Simulation summary

1. amorphous Zn71Sn29 oxide: r2SCAN+rVV10 (remark: a learned potential made the glass) electronic dielectric constant 4.33, static dielectric constant 15.1
2. amorphous Al0.39B0.22Ca0.2Si0.19O1.5: r2SCAN+rVV10 (remark: a learned potential made the glass) electronic dielectric constant 2.60, static dielectric constant 7.36
3. amorphous Si71Sr19La10 oxynitride with 63% N: r2SCAN+rVV10 (remark: a learned potential made the glass) electronic dielectric constant 3.70, static dielectric constant 11.6
4. amorphous silicon strontium oxynitride (Si0.87Sr0.13O0.462N0.939): r2SCAN+rVV10 (remark: a learned potential made the glass) electronic dielectric constant 3.46, static dielectric constant 8.49
5. amorphous Ta73Ti19Zr8 oxide: r2SCAN+rVV10 (remark: a learned potential made the glass) electronic dielectric constant 4.52, static dielectric constant 20.5
6. amorphous SnInGaOx (Sn:In:Ga = 59:27:14): r2SCAN+rVV10 (remark: a learned potential made the glass) electronic dielectric constant 4.31, static dielectric constant 15.9
7. amorphous Hf0.54Al0.46O1.77: r2SCAN+rVV10 (remark: a learned potential made the glass) electronic dielectric constant 3.68, static dielectric constant 14.7
8. amorphous silicon aluminum oxynitride (Si0.78Al0.22O0.667N0.815): r2SCAN+rVV10 (remark: a learned potential made the glass) electronic dielectric constant 3.33, static dielectric constant 7.59
9. amorphous Sn79Ga21 oxide: r2SCAN+rVV10 (remark: a learned potential made the glass) electronic dielectric constant 4.30, static dielectric constant 15.3
10. amorphous Al0.31Ta0.26Hf0.23La0.2O1.88: r2SCAN+rVV10 (remark: a learned potential made the glass) electronic dielectric constant 3.84, static dielectric constant 17.0
11. amorphous Hf50Y33Zr17 oxynitride with 22% N: r2SCAN+rVV10 (remark: a learned potential made the glass) electronic dielectric constant 5.02, static dielectric constant 23.4
12. amorphous Ti0.56Nb0.44O2.22: r2SCAN+rVV10 (remark: a learned potential made the glass) electronic dielectric constant 4.99, static dielectric constant 25.5
13. amorphous Zn0.64Sn0.29Ga0.07O1.32: r2SCAN+rVV10 (remark: a learned potential made the glass) electronic dielectric constant 4.21, static dielectric constant 14.9
14. amorphous Hf0.48Sr0.22Al0.2Ba0.1O1.58: r2SCAN+rVV10 (remark: a learned potential made the glass) electronic dielectric constant 3.55, static dielectric constant 15.0
15. amorphous Al49Zr20K17B14 oxide: r2SCAN+rVV10 (remark: a learned potential made the glass) electronic dielectric constant 2.83, static dielectric constant 9.52
16. amorphous Hf54Si36Al10 oxide: r2SCAN+rVV10 (remark: a learned potential made the glass) electronic dielectric constant 3.40, static dielectric constant 11.2